{"compound": "paramelaconite (Cu4O3)", "method": "DFT-r2SCAN", "magnetic moment per atom [μ_B/atom]": 0.0}
{"compound": "ordered AgInTe0.5S1.5", "space_group": "C2, #5", "method": "r2SCAN+rVV10", "hydrostatic pressure coefficient of the energy gap [meV/GPa]": 30.2, "theoretical hydrostatic deformation potential of the gap (dE_g/dlnV) [eV]": -1.67, "theoretical direct-gap volume deformation potential a_V [eV]": -1.67, "B [GPa]": 55.3}
{"compound": "AgSO4·H2O", "space_group": "P-1, #2", "method": "DFT-HSE06", "maximum absolute site-projected moment within Ag spheres [Bohr magnetons]": 0.56}
{"compound": "pyrochlore Y2Mn2O7", "system": "O vacancy hopping, ion charge: -2, path: the easiest", "method": "HSE06 on a learned potential's paths", "migration energy barrier [eV]": 0.84}
{"compound": "GaSi3Se", "space_group": "R3m", "method": "HSE06+D3", "ρ [g/cc]": 3.62}
{"compound": "Fe2NbAl", "space_group": "P4/mmm", "method": "DFT-r2SCAN", "Re ε_r at 633 nm wavelength": 3.1, "imaginary permittivity ε″ at 633 nm": 28}
{"compound": "BaCa2Pt7B2 (barium calcium platinum boride)", "space_group": "R-3m, #166", "method": "DFT-r2SCAN", "unscreened free-electron (Drude) plasma energy [eV]": 3.14, "minimum principal-axis bare plasma energy ħω_p,min [eV]": 2.73, "lowest bulk plasmon energy [eV]": 16.57, "plasmonic quality factor −ε_1/ε_2 at 633 nm": 0.39, "fraction of incident sunlight absorbed by an opaque specimen [%]": 40, "visible light transmission (VLT) through a 10 nm film [%]": 29}
{"compound": "sinoite (disilicon dinitride oxide)", "system": "hole transport", "method": "PBEsol on HSE06 bands", "drift mobility μ_a along a at T = 300 K [cm² V⁻¹ s⁻¹]": 11, "300 K charge-carrier drift mobility parallel to the b-axis [cm² V⁻¹ s⁻¹]": 15, "300 K charge-carrier drift mobility parallel to the c-axis [cm² V⁻¹ s⁻¹]": 5.9}
{"compound": "YPt2Sn", "space_group": "P63/mmc", "method": "DFT-r2SCAN", "Drude plasma frequency [eV]": 4.8, "rms Fermi velocity [×10⁶ m/s]": 0.65, "spin-summed Fermi-level DOS [per eV per atom]": 0.43, "electron-phonon coupling parameter λ_ep": 0.32, "transport EPC parameter": 0.34, "phonon energy at which the cumulative transport electron-phonon coupling reaches half its total [meV]": 11}
{"compound": "NbOsSb (niobium osmium antimonide)", "space_group": "F-43m, #216", "method": "DFT-r2SCAN", "hydrostatic pressure coefficient of the energy gap [meV/GPa]": -5.4, "theoretical hydrostatic deformation potential of the gap (dE_g/dlnV) [eV]": 1.05, "B [GPa]": 196}
{"compound": "yttrium cyanamide (Y2(CN2)3)", "space_group": "R-3c, #167", "system": "Zr at the Y position (ZrY), chemical potential limit: equilibrium with host decomposition phases", "method": "r2SCAN with HSE06 band edges", "formation energy in the +1 charge state with the Fermi level at the valence band maximum [eV]": -1.21, "formation energy in the 0 charge state with the Fermi level at the valence band maximum [eV]": 2.65, "formation energy in the -1 charge state with the Fermi level at the valence band maximum [eV]": 6.80, "formation energy in the -2 charge state with the Fermi level at the valence band maximum [eV]": 11.52, "formation energy in the -3 charge state with the Fermi level at the valence band maximum [eV]": 16.55}
{"compound": "CaFe2O4-type strontium indium oxide", "method": "r2SCAN+rVV10", "bulk modulus B_0 [GPa]": 151}
{"compound": "TaNi3Se4 (tantalum nickel selenide)", "space_group": "P-43m, #215", "method": "DFT-r2SCAN", "η_Q(Se)": 0.00}
{"compound": "SrBi2SnS6 (strontium bismuth tin sulfide)", "space_group": "R3, #146", "system": "temperature: 300 K", "method": "r2SCAN+rVV10", "third-order anharmonic force in classically sampled thermal configurations as a percent of the harmonic force": 20, "percent 4-phonon contribution to τ⁻¹ of heat-carrying phonons": 9, "100 × κ_C/(κ_P + κ_C)": 22}
{"compound": "β-calcium tetrahydroborate", "space_group": "P42/m, #84", "method": "DFT-r2SCAN", "V_zz(Ca) [×10²¹ V/m²]": 1.72, "η_Q(Ca)": 0.86, "abs(C_Q) for Ca [MHz]": 1.70, "maximum calcium nuclear quadrupole resonance (NQR) frequency [MHz]": 0.335, "V_zz(B) [×10²¹ V/m²]": -0.149, "η_Q(B)": 0.17}
{"compound": "ZnIn2SnP4 (zinc indium tin phosphide)", "space_group": "I-42m, #121", "system": "temperature: 300 K", "method": "DFT-r2SCAN", "frequency ω at which the normalized cumulative κ_L reaches 50% [1/cm]": 51, "frequency ω at which the normalized cumulative κ_L reaches 90% [1/cm]": 98}
{"compound": "dysprosium sesquioxide (Dy2O3)", "space_group": "Ia-3, #206", "system": "Dy interstitial (Dy(i))", "method": "r2SCAN with HSE06 band edges", "number of unpaired electrons outside 4f shells in charge state +3": 0.00, "number of unpaired electrons outside 4f shells in charge state +2": 1, "number of unpaired electrons outside 4f shells in charge state +1": 0.00, "number of unpaired electrons outside 4f shells in charge state 0": 1, "number of unpaired electrons outside 4f shells in charge state -1": 2}
{"compound": "type-I clathrate Ba4Si23", "system": "isolated Ti impurity", "method": "DFT-r2SCAN", "remark": "it replaces Si", "heat of solution ΔH_sol at the solubility limit [eV]": 1.62, "solute-induced volume change [Å³ per solute atom]": 11.5, "solute magnetic moment [Bohr magnetons]": 1.0}
{"compound": "LiIr5Be6 intermetallic", "space_group": "Immm, #71", "method": "DFT-r2SCAN", "average Bader volume of Li [Å3]": 2.8, "average Bader volume of Ir [Å3]": 22.6, "average Bader volume of Be [Å3]": 2.0}
{"compound": "zinc orthosilicate-II", "system": "As at the Zn position (AsZn), 1 out of 8", "method": "SOGGA", "cell spin magnetic moment [Bohr magnetons]": 0.999, "largest local spin magnetic moment μ_spin [Bohr magnetons]": 0.370}
{"compound": "ordered PbZr0.75Ti0.25O3", "space_group": "I4mm, #107", "method": "r2SCAN shifted to the HSE06 gap", "index of refraction at 589 nm for light polarized perpendicular to the c-axis": 2.43, "index of refraction for c-polarized light (589 nm)": 2.42}
{"compound": "ordered InAs0.25Sb0.75", "space_group": "P-1, #2", "system": "S at the As position (SAs), 1 out of 4", "method": "DFT-r2SCAN", "electronic DOS in a window of about ±0.4 eV centered on the Fermi energy [states/eV per atom]": 0.490}
{"compound": "PuV4N4 (plutonium vanadium nitride)", "space_group": "I4/m, #87", "method": "DFT-r2SCAN", "Fermi-level DOS including spin-orbit effects [per eV per atom]": 0.56}
{"compound": "monoclinic zirconium(IV) oxide", "space_group": "P21/c, #14", "system": "interstitial F diffusion, charge state -1", "method": "DFT-HSE06", "remark": "The lowest form's or the saddle's largest moves, in the smaller cell and then in HSE06, add up to over 0.8 Å, so HSE06's value is less sure", "migration barrier in the (1 0 0) plane [eV]": 1.28}